Within SevenNet-l3i5 (machine-learned potential), Mn6BGe2 (P-62m) (+1% uniaxial strain along [11-20]) is found to have an atomic volume of 11.4 Å³ per atom.
The point defect Li(Mg) in corundum-type Nb2Mg4O9 (site 4d at 1/3 2/3 0.02) was studied in r2SCAN with HSE06 band edges (remark: further charges may be stable), where its zero-phonon line for electron capture in charge state 0 equals 4.12 eV, its Franck–Condon shift for electron capture at charge 0 equals 1.43 eV, its mean phonon energy Eph for capture of an electron by the 0 charge state equals 57 meV, its HR factor S, lower limit (e⁻ capture, charge state 0) equals 25.1, its configuration-coordinate crossing-point barrier for electron capture by the 0 charge state equals 1.26 eV and its peak photon energy emitted if electron capture by the 0 charge state is radiative equals 2.68 eV.
BiCrWO6 (P42nm) (at 600 K) was studied in r2SCAN+U, where its wavenumber below which modes carry 50% of the heat in a polycrystal with 100 nm grains equals 69 cm-1 and its wavenumber below which modes carry 90% of the heat in a polycrystal with 100 nm grains equals 491 cm-1.
Within HSE06, CsPuGeSe3 (P21/m) is found to have a theoretical Eg (direct) of 1.28 eV.
Sc3As (Pnma) was studied in r2SCAN, where its width of the hyperbolic frequency range equals 0.00 eV and its average interband contribution to Im(ε) in the 800–2500 nm range equals 30.
Y2Mg3Ag2 (C2/m) was studied in r2SCAN, where its Bader volume averaged over Y sites equals 19.7 Å³, its Bader volume averaged over Mg sites equals 12.2 Å³ and its Bader volume averaged over Ag sites equals 42.8 Å³.
Ir2NiSr3O9 (#164) was studied in r2SCAN+U, where its distance between the nearest iridium and oxygen atoms equals 1.92 angstrom, its distance between the nearest nickel and oxygen atoms equals 2.02 angstrom and its distance between the nearest strontium and oxygen atoms equals 2.72 angstrom.
TaSiC2 (#156) (+0.8% biaxial strain in the (0001) plane) was studied in PET-MAD-S 1.6 (machine-learned potential), where its atomic volume equals 12.4 Å³ per atom.